First-principles data

compound, space group, functional, result
spinel FeCr2O4, -, PBEsol, unit cell volume 565.6 Å³; number of formula units Z 8; volume per atom 10.10 Å³
ZrWO4, I4_1/amd, r2SCAN+U, unit cell volume 253.9 Å³; number of atoms in the cell 24; volume per atom 10.58 Å³
K3PdH3, P4/mbm, r2SCAN+rVV10, unit cell volume 282.9 Å³; number of atoms in the cell 14
cinnabar (HgS), P3_221, r2SCAN+rVV10, unit cell volume (Z = 3) 142.9 Å³